First-principles data

Q: What does HSEsol give for a neutral Se-on-S antisite (site 4 of 5) in a sheet of Sn4GeS5Se5 (30-atom cell) (remark: doubtful)?
A: The IP is 6.82 eV.

Q: What does isotropic Eliashberg theory in r2SCAN give for GaAl3 [Pm-3m] (spin-orbit: if heavy)?
A: The isotropic Eliashberg T_c is 1.9 K.

Task: estimate the r2SCAN + spin-orbit coupling result for hole carriers in Sc₄C₃ [I4̄3d] (remark: The undoped crystal's own electrons and holes change the coefficient by 10 μV/K or more up to 10¹⁸ per cm³ at 600 K and up to 10¹⁹ at 900 K, and the second set's often at heavier doping and lower temperature too. Those values hang on the gap, and on giving electrons and holes the same relaxation time. r2SCAN usually makes a gap too narrow. HSE06 gives these bands a gap of 1.01 eV).
Answer: peak relaxation-time-normalized power factor at 300 K 6.6 ×10¹⁰ W/(m K² s), peak relaxation-time-normalized power factor at 600 K 18 ×10¹⁰ W/(m K² s) and peak relaxation-time-normalized power factor at 900 K 31 ×10¹⁰ W/(m K² s)

Q: What does N12 give for Fe2PdNi5 [Pbam] (+0.5% biaxial strain in the (001) plane)?
A: The magnetization M is 1.12 Bohr magnetons per atom.

Task: estimate the r2SCAN+U result for KSr₂PuO₆ [P2₁/c].
Answer: magnetization M 0.10 Bohr magnetons per atom

Task: estimate the TASK result for KLuO2 [P63/mmc] (+2.25% shear strain between [1-100] and [11-20]).
Answer: calculated band-gap energy 5.68 eV

Task: estimate the DFT-r2SCAN result for Ni₁₀ZnP₃ [P3̄m1].
Answer: Ni 3d partial density of states at the Fermi level per eV per Ni atom 0.48, Zn 3d partial density of states at the Fermi level per eV per Zn atom 0.005 and P 3p partial density of states at the Fermi level per eV per P atom 0.24

Task: estimate the DFT-HSE06 result for the (112) surface of CsSbClF3 [I-42m] (ending in half a plane of Cl over Cs, from the bulk band edges).
Answer: CBM depth below vacuum 1.66 eV

Task: estimate the DFT-r2SCAN result for Heusler Pd₂MnAl [Fm3̄m].
Answer: Fermi-level density of states 0.41 per eV per atom

Q: What does DFT-HSE06 give for Sr2CoAuIn4 [Amm2]?
A: The ΔH_f is -0.28 eV atom⁻¹.

Task: estimate the DFT-r2SCAN result for the 119Sn Mössbauer spectrum of Y2InSn [P4/mmm].
Answer: Sn Mössbauer isomer shift with respect to CaSnO₃ or SnO₂ 1.93 mm/s, quadrupole splitting (QS) at the Sn site 1.39 mm/s, principal EFG component V_zz at the Sn site -16.8 ×10²¹ V/m² and quadrupole asymmetry parameter for tin 0.00

Q: What does DFT-r2SCAN give for La₂Ni₃Si₅ [Ibam]?
A: The ΔH_f is -0.77 eV atom⁻¹.

Task: estimate the r2SCAN+rVV10 result for Ba₃P₂ [Ia3̄].
Answer: Pugh's ductility index (B/G) 3.33, P-wave velocity V_P 3.25 km s⁻¹, S-wave velocity V_S 1.51 km s⁻¹, average sound velocity 1.70 km s⁻¹, Debye temp. 145 K and minimum lattice thermal conductivity 0.29 W/(m·K)

Q: What does DFT-r2SCAN give for Sc₃RhGaAl₂Sn₂ [Amm2]?
A: The N(E_F) with SOC is 0.30 per eV per atom.

Q: What does DFT-HSE06 give for Na₂PbI₄ [Cmmm] ((001) plane strained biaxially by -1.2%)?
A: The calculated smallest valence-to-conduction band gap at the same k-point is 3.751 eV.

Q: What does v2-sregTM give for Hf₄ZrMn₅ [P4/mmm] (ferromagnetic (100) planes stacked antiferromagnetically)?
A: The magnetization M is 0.00 Bohr magnetons per atom.

Task: estimate the DFT-HSE06 result for HfFeNiSi₂ [I4̄m2] (-2.4% axial strain along [001] at fixed cross-section).
Answer: calculated band-gap energy 0.00 eV

Q: What does DFT-r2SCAN give for SrMg2PtSi [I4mm]?
A: The optical reflectivity R at 450 nm is 56 %, the optical reflectivity R at 550 nm is 56 %, the optical reflectivity R at 633 nm is 56 % and the optical reflectivity R at 650 nm is 55 %.

Task: estimate the DFT-HSE06 result for a gallium-on-tin substitution (Ga_Sn) in columbite-type SnO₂ (remark: further charges may be stable).
Answer: ε(0/-) − E_v 1.09 eV and E_c − ε(0/-) 2.04 eV

Task: estimate the r2SCAN+rVV10 and r2SCAN result for Cu₂InGaTe₂Se₂ [C2] (remark: signs depend on the cell's orientation).
Answer: piezoelectric strain constant d34 -0.3 pC/N and piezoelectric strain constant d36 0.4 pC/N

Q: What does DFT-r2SCAN give for Sc₆AsS₄ [Cmcm]?
A: The Sc 3d partial density of states at the Fermi level per eV per Sc atom is 0.98, the As 4s partial density of states at the Fermi level per eV per As atom is 0.008, the As 4p partial density of states at the Fermi level per eV per As atom is 0.054 and the S 3p partial density of states at the Fermi level per eV per S atom is 0.069.

Q: What does DFT-r2SCAN give for LaRhPdSnSb [P4/nmm]?
A: The Fermi-level density of states is 0.45 per eV per atom.

Q: What does DFT-r2SCAN give for LaAsS [Pnma] (remark: metallic, and in good metals electrons carry most of the heat)?
A: The Pugh's ductility index (B/G) is 1.59, the P-wave velocity V_P is 4.97 km s⁻¹, the S-wave velocity V_S is 2.90 km s⁻¹, the average sound velocity is 3.22 km s⁻¹, the Debye temp. is 332 K and the minimum lattice thermal conductivity is 0.72 W/(m·K).

Task: estimate the r2SCAN+rVV10 result for Ca₄YTe₅ [I4/mmm].
Answer: calculated E_g^SOC 0.00 eV

Q: What does DFT-r2SCAN give for Ga3Ge [Pm-3m]?
A: The principal EFG component V_zz at the Ga site is 0.16 ×10²¹ V/m², the quadrupole asymmetry parameter for gallium is 0.00, the magnitude of the Ga quadrupole coupling constant is 0.659 MHz, the Ga NQR frequency ν_NQR (highest line) is 0.330 MHz and the principal EFG component V_zz at the Ge site is 0.00 ×10²¹ V/m².

Q: What does r2SCAN with HSE06 band edges give for thulium replacing copper in sulvanite-type copper niobium sulfide (under the most favorable growth conditions for the defect)?
A: The formation energy in the +2 charge state with the Fermi level at the valence band maximum is 0.82 eV, the formation energy in the +1 charge state with the Fermi level at the valence band maximum is 1.97 eV, the formation energy in the 0 charge state with the Fermi level at the valence band maximum is 3.78 eV and the formation energy in the -1 charge state with the Fermi level at the valence band maximum is 6.18 eV.

Task: estimate the DFT-r2SCAN result for TiAu₂Zn₂ [Cmcm].
Answer: optical reflectivity R at 450 nm 48 %, optical reflectivity R at 550 nm 49 %, optical reflectivity R at 633 nm 52 % and optical reflectivity R at 650 nm 53 %

Task: estimate the DFT-r2SCAN result for YInF₄ [C2/c].
Answer: lowest zone-center optical phonon frequency (negative if imaginary) 38.40 cm⁻¹, direction-averaged optical dielectric constant 2.836 and mean long-wavelength refractive index 1.684

Q: What does DFT-r2SCAN give for La8Ga2Bi [C2/m]?
A: The La 5d partial density of states at the Fermi level per eV per La atom is 0.99, the La 4f partial density of states at the Fermi level per eV per La atom is 0.13, the Ga 4s partial density of states at the Fermi level per eV per Ga atom is 0.034, the Ga 4p partial density of states at the Fermi level per eV per Ga atom is 0.29, the Bi 6s partial density of states at the Fermi level per eV per Bi atom is 0.037 and the Bi 6p partial density of states at the Fermi level per eV per Bi atom is 0.16.

Q: What does DFT-HSE06 give for a chromium-on-silicon substitution (Cr_Si) in barium tetragermanate-type BaSi₄O₉ [P321] (Wyckoff site 6g, x = 0.15, y = 0.66, z = 0.41)?
A: The ε(+/0) − E_v is 1.30 eV, the E_c − ε(+/0) is 5.16 eV, the ε(0/-) − E_v is 3.24 eV, the E_c − ε(0/-) is 3.22 eV, the ε(-/2-) − E_v is 5.05 eV and the E_c − ε(-/2-) is 1.41 eV.

Task: estimate the r2SCAN with HSE06 band edges result for the lithium interstitial (Liᵢ) in wurtzite ZnO (in the growth environment that most promotes this defect).
Answer: E_form (E_F at midgap) -0.25 eV

Task: estimate the r2SCAN+rVV10 result for Tl₂HgSnI₄ [C2/m].
Answer: energy above the convex hull 31 meV atom⁻¹, energy of cohesion 2.38 eV atom⁻¹, mass per unit volume 6.80 g/cm3 and formation energy with SOC -0.477 eV atom⁻¹